First-principles data

CdCaO2 [P4/mmm, No. 123] was studied in DFT (PBEsol), where its mixing enthalpy with respect to Fm-3m CaO and Fm-3m CdO equals -17.52 meV/atom.